First-principles data

Q: What does r2SCAN+rVV10 with HSE06 band edges give for a vacancy on the Se sublattice in Ag<sub>2</sub>CdSnTe<sub>2</sub>Se<sub>2</sub> [Fmm2] (in the growth limit that most favours this defect) (remark: further charges may be stable)?
A: The ΔE<sub>f</sub>(q = 0) with the Fermi energy at the VBM is 1.58 eV.

Task: estimate the r2SCAN with HSE06 band edges result for a vacancy on the Te sublattice in Nb<sub>3</sub>Sb<sub>2</sub>Te<sub>5</sub> [I-43m] (8c position, (x, y, z) = (0.34, 0.34, 0.34), growth chemical potentials minimizing the defect's E<sub>form</sub>).
Answer: ΔE<sub>f</sub>(q = +2) with the Fermi energy at the VBM 1.63 eV, ΔE<sub>f</sub>(q = +1) with the Fermi energy at the VBM 1.85 eV, ΔE<sub>f</sub>(q = 0) with the Fermi energy at the VBM 2.42 eV, ΔE<sub>f</sub>(q = -1) with the Fermi energy at the VBM 3.28 eV, ΔE<sub>f</sub>(q = -2) with the Fermi energy at the VBM 4.30 eV and ΔE<sub>f</sub>(q = -3) with the Fermi energy at the VBM 5.52 eV

Q: What does r2SCAN with HSE06 band edges give for interstitial Mg in MgP2O6 [C2/c] (in the growth that favours it most) (remark: further charges may be stable)?
A: The ΔE<sub>f</sub>(q = +2) with the Fermi energy at the VBM is -4.51 eV, the ΔE<sub>f</sub>(q = +1) with the Fermi energy at the VBM is -0.03 eV and the ΔE<sub>f</sub>(q = 0) with the Fermi energy at the VBM is 3.88 eV.

Q: What does r2SCAN with HSE06 band edges give for vanadium at the Cu position in AgCu<sub>2</sub>PS<sub>4</sub> [Pmn2<sub>1</sub>] (in the growth limit that most favours this defect)?
A: The ΔE<sub>f</sub>(q = -4) with the Fermi energy at the VBM is 11.56 eV.

Task: estimate the r2SCAN with HSE06 band edges result for a vacancy on the Te sublattice in Cu<sub>10</sub>Te<sub>4</sub>S<sub>13</sub> [Cm] (Wyckoff position 2a at (0.7, 0, 0.47), chemical potentials most favourable to the defect) (remark: further charges may be stable).
Answer: ΔE<sub>f</sub>(q = +2) with the Fermi energy at the VBM 1.02 eV, ΔE<sub>f</sub>(q = +1) with the Fermi energy at the VBM 0.54 eV, ΔE<sub>f</sub>(q = 0) with the Fermi energy at the VBM 1.09 eV, ΔE<sub>f</sub>(q = -1) with the Fermi energy at the VBM 2.60 eV, ΔE<sub>f</sub>(q = -2) with the Fermi energy at the VBM 3.92 eV and ΔE<sub>f</sub>(q = -3) with the Fermi energy at the VBM 5.76 eV

Task: estimate the r2SCAN with HSE06 band edges result for Si vacancy in Sr2SiS4 [P21/m] (in the growth that favours it most) (remark: further charges may be stable; By its imaginary polar vibration the perfect crystal would distort at 0 K, and these numbers are for the undistorted form).
Answer: ΔE<sub>f</sub>(q = +2) with the Fermi energy at the VBM -0.94 eV, ΔE<sub>f</sub>(q = +1) with the Fermi energy at the VBM 0.53 eV, ΔE<sub>f</sub>(q = 0) with the Fermi energy at the VBM 1.84 eV, ΔE<sub>f</sub>(q = -1) with the Fermi energy at the VBM 3.93 eV, ΔE<sub>f</sub>(q = -2) with the Fermi energy at the VBM 4.86 eV and ΔE<sub>f</sub>(q = -3) with the Fermi energy at the VBM 7.48 eV

Task: estimate the r2SCAN+rVV10 with HSE06 band edges result for a vacancy on the Ag sublattice in K<sub>2</sub>AgAs<sub>3</sub>Se<sub>6</sub> [P2<sub>1</sub>/c] (in the growth limit that most favours this defect) (remark: further charges may be stable).
Answer: ΔE<sub>f</sub>(q = 0) with the Fermi energy at the VBM 0.63 eV and ΔE<sub>f</sub>(q = -1) with the Fermi energy at the VBM 1.15 eV

Task: estimate the r2SCAN with HSE06 band edges result for C at the O position in Mg<sub>3</sub>WO<sub>6</sub> [R-3] (Wyckoff site 18f, x = 0.02, y = 0.19, z = 0.89, optimal growth conditions for forming this defect) (remark: further charges may be stable).
Answer: ΔE<sub>f</sub>(q = -2) with the Fermi energy at the VBM 11.88 eV

Q: What does r2SCAN with HSE06 band edges give for In at the Cd position in K<sub>2</sub>CdO<sub>2</sub> [Pbcn] (in the growth limit that most favours this defect) (remark: further charges may be stable)?
A: The ΔE<sub>f</sub>(q = +1) with the Fermi energy at the VBM is -1.72 eV.

Q: What does r2SCAN+rVV10 with HSE06 band edges give for F at the S position in Ba<sub>2</sub>TiS<sub>4</sub> [Pnma] (4c position, (x, y, z) = (0.19, 0.25, 0.4), growth chemical potentials minimizing the defect's E<sub>form</sub>) (remark: further charges may be stable)?
A: The ΔE<sub>f</sub>(q = +1) with the Fermi energy at the VBM is -0.98 eV, the ΔE<sub>f</sub>(q = 0) with the Fermi energy at the VBM is 1.42 eV and the ΔE<sub>f</sub>(q = -1) with the Fermi energy at the VBM is 5.30 eV.

Q: What does r2SCAN with HSE06 band edges give for interstitial H in RhSbSe [P2<sub>1</sub>3] (in the growth limit that most favours this defect)?
A: The ΔE<sub>f</sub>(q = +1) with the Fermi energy at the VBM is 0.69 eV, the ΔE<sub>f</sub>(q = 0) with the Fermi energy at the VBM is 1.83 eV and the ΔE<sub>f</sub>(q = -1) with the Fermi energy at the VBM is 3.08 eV.

Task: estimate the r2SCAN with HSE06 band edges result for Si on B's site in B [Pnnm] (site 4g at 0.33 0.98 0, in the growth that favours it most) (remark: further charges may be stable).
Answer: ΔE<sub>f</sub>(q = +1) with the Fermi energy at the VBM 0.16 eV and ΔE<sub>f</sub>(q = 0) with the Fermi energy at the VBM 2.33 eV

Task: estimate the r2SCAN+rVV10 with HSE06 band edges result for a vacancy on the Sb sublattice in hexagonal GeSb<sub>4</sub>Te<sub>7</sub> (Wyckoff 2d, x = 1/3, y = 2/3, z = 0.15, chemical potentials most favourable to this defect).
Answer: ΔE<sub>f</sub>(q = 0) with the Fermi energy at the VBM 0.15 eV, ΔE<sub>f</sub>(q = -1) with the Fermi energy at the VBM 0.15 eV, ΔE<sub>f</sub>(q = -2) with the Fermi energy at the VBM 0.15 eV and ΔE<sub>f</sub>(q = -3) with the Fermi energy at the VBM 0.16 eV

Task: estimate the r2SCAN+rVV10 with HSE06 band edges result for a vacancy on the Se sublattice in YScSe<sub>3</sub> [C2/m] (Wyckoff position 4i (0.25, 0, 0.74), at the chemical potential limit that most favours the defect) (remark: further charges may be stable).
Answer: ΔE<sub>f</sub>(q = +2) with the Fermi energy at the VBM -0.20 eV, ΔE<sub>f</sub>(q = +1) with the Fermi energy at the VBM 1.19 eV and ΔE<sub>f</sub>(q = 0) with the Fermi energy at the VBM 2.62 eV

Task: estimate the r2SCAN+rVV10 with HSE06 band edges result for Li at the Zn position in Zn<sub>2</sub>SnSe<sub>4</sub> [I-4] (Wyckoff position 2a at (0, 0, 0), chemical potentials most favourable to the defect).
Answer: ΔE<sub>f</sub>(q = 0) with the Fermi energy at the VBM 1.09 eV and ΔE<sub>f</sub>(q = -1) with the Fermi energy at the VBM 1.16 eV

Task: estimate the r2SCAN with HSE06 band edges result for La at the Ba position in BaCu<sub>2</sub>SnS<sub>4</sub> [P3<sub>1</sub>21] (in the growth limit that most favours this defect).
Answer: ΔE<sub>f</sub>(q = +1) with the Fermi energy at the VBM -0.37 eV